{"formula": "Ge4Hf5", "sg": "Pnma", "xc": "r2SCAN, harmonic, at constant volume", "harmonic heat capacity at 298 K by r2SCAN [J/(mol K)]": 213.3}
{"formula": "AuIrS3Sn", "sg": "Cmcm", "xc": "r2SCAN", "energy above hull [meV/atom]": 84, "cohesive energy [eV/atom]": 4.15, "states at Fermi level [per eV per atom]": 0.30, "unenhanced Sommerfeld coefficient [mJ/(mol K²)]": 4.20, "density [g/cm³]": 8.12, "formation energy with spin-orbit coupling [eV/atom]": -0.368}
{"formula": "V9S8", "sg": "P1", "xc": "r2SCAN", "isochoric heat capacity (50 K) [J/(mol K)]": 46, "isochoric heat capacity (100 K) [J/(mol K)]": 173, "isochoric heat capacity (200 K) [J/(mol K)]": 323, "isochoric heat capacity (298 K) [J/(mol K)]": 372, "isochoric heat capacity (600 K) [J/(mol K)]": 410, "isochoric heat capacity (1000 K) [J/(mol K)]": 418}
{"formula": "HoHO (holmium hydride oxide)", "sg": "F-43m", "xc": "r2SCAN", "vibrational entropy (50 K) [J/(mol K)]": 3.9, "vibrational entropy (100 K) [J/(mol K)]": 14.4, "vibrational entropy (200 K) [J/(mol K)]": 34.8, "vibrational entropy (298 K) [J/(mol K)]": 51.3, "vibrational entropy (600 K) [J/(mol K)]": 89.1, "vibrational entropy (1000 K) [J/(mol K)]": 122.7}
{"formula": "CsBr (cesium bromide)", "sg": "R3m", "xc": "PBEsol", "entropy at 298.15 K [J/(mol K)]": 116.58, "measured": "CsBr (Pm-3m): standard entropy = 113.05 J/(mol K) (298 K)"}
{"formula": "AsCa3Pt8", "sg": "R3m", "xc": "r2SCAN", "energy above hull [meV/atom]": 65, "cohesive energy [eV/atom]": 5.35, "states at Fermi level [per eV per atom]": 0.44, "unenhanced Sommerfeld coefficient [mJ/(mol K²)]": 12.4, "density [g/cm³]": 12.87, "formation energy with spin-orbit coupling [eV/atom]": -0.776}
{"formula": "TiNiAs", "sg": "Pnma", "case": "(001) surface, 10.6 Å film", "xc": "PBEsol+DMFT", "electronic heat capacity coefficient γ [mJ/(mol K²)]": 9.876}
{"formula": "W6Mn6C", "sg": "Fd-3m", "xc": "r2SCAN", "energy above hull [meV/atom]": 88, "cohesive energy [eV/atom]": 5.69, "states at Fermi level [per eV per atom]": 0.63, "unenhanced Sommerfeld coefficient [mJ/(mol K²)]": 19.2, "density [g/cm³]": 14.23, "formation energy with spin-orbit coupling [eV/atom]": 0.066}
{"formula": "LaCoIn2Bi", "sg": "P4/mmm", "xc": "PBEsol+DMFT", "electronic heat capacity coefficient γ [mJ/(mol K²)]": 11.395}
{"formula": "L12 PtNi3", "sg": "Pm-3m", "xc": "PBEsol+DMFT", "electronic heat capacity coefficient γ [mJ/(mol K²)]": 38.112}
{"formula": "NbNi4Al3", "sg": "R-3m", "xc": "r2SCAN", "energy above hull [meV/atom]": 54, "cohesive energy [eV/atom]": 5.00, "states at Fermi level [per eV per atom]": 0.58, "unenhanced Sommerfeld coefficient [mJ/(mol K²)]": 11.04, "density [g/cm³]": 6.77}
{"formula": "CoFe3N4", "sg": "Fmm2", "xc": "PBEsol+DMFT", "electronic heat capacity coefficient γ [mJ/(mol K²)]": 15.888}
{"formula": "Ca2Pd2Sc", "sg": "P4/mbm", "xc": "r2SCAN", "energy above hull [meV/atom]": 102, "cohesive energy [eV/atom]": 3.87, "states at Fermi level [per eV per atom]": 0.64, "unenhanced Sommerfeld coefficient [mJ/(mol K²)]": 7.50, "density [g/cm³]": 4.83}
{"formula": "Ge2MgO6Zn", "sg": "C2/c", "xc": "r2SCAN", "isochoric heat capacity (50 K) [J/(mol K)]": 22, "isochoric heat capacity (100 K) [J/(mol K)]": 69, "isochoric heat capacity (200 K) [J/(mol K)]": 141, "isochoric heat capacity (298 K) [J/(mol K)]": 181, "isochoric heat capacity (600 K) [J/(mol K)]": 227, "isochoric heat capacity (1000 K) [J/(mol K)]": 241}
{"formula": "FeZn6Ga6", "sg": "C2/m", "xc": "PBEsol+DMFT", "electronic heat capacity coefficient γ [mJ/(mol K²)]": 19.93}
{"formula": "H6PdPt", "sg": "R-3", "xc": "PBEsol+DMFT", "electronic heat capacity coefficient γ [mJ/(mol K²)]": 2.360}